- Ba2CaCu2 [P4/mbm]: r2SCAN meta-GGA unit cell volume (Z = 2) 336.9 Å³
- PdNiRh4La2B2 [#139]: MACE-MPA-0 (machine-learned potential) unit cell volume (Z = 2) 311.7 Å³
- rock-salt PbSe [#225]: r2SCAN meta-GGA unit cell volume 234.9 Å³, number of atoms in the cell 8
- ordered Al2Se1.5S1.5 [#8]: PET-OMAD-S+D3(BJ) (machine-learned potential) unit cell volume (20 atoms) 398.3 Å³
- Na5AgSb2S6 [Pm]: HSE06 hybrid DFT unit cell volume (Z = 1) 349.6 Å³
- NbLaSi3 [#194]: PET-MAD-S 1.6 (machine-learned potential) unit cell volume (10 atoms) 194.5 Å³, volume per atom 19.45 Å³
- Ba2S3 [P-1]: TM unit cell volume 146.9 Å³, number of atoms in the cell 5
- Al2Ga3LuP6 [#156]: rSCAN unit cell volume 259.9 Å³, number of formula units Z 1
- Ti2CsOTe2 [#123]: r2SCAN meta-GGA unit cell volume (6 atoms) 154.6 Å³
- chlorargyrite (AgCl): rSCAN unit cell volume (Z = 4) 169.4 Å³
- Al6WMoTi4 [#12]: HISS unit cell volume 371.9 Å³, number of formula units Z 2
- Sn3O5 [P21/c]: r2SCAN+rVV10 unit cell volume 878.7 Å³, number of formula units Z 8
- InPm2Te [#225]: r2SCAN meta-GGA unit cell volume (Z = 4) 464.8 Å³
- anti-CdI2-type Ti2O [P-3m1]: DFT-LDA unit cell volume 34.83 Å³, number of atoms in the cell 3
- ordered Sc0.5Ga0.5N [#166]: DFT (PBEsol) unit cell volume (hexagonal axes) 123.6 Å³, number of atoms in the cell 12, volume per atom 10.30 Å³
- In4NiSr [#63]: r2SCAN meta-GGA unit cell volume 563.8 Å³, number of atoms in the cell 24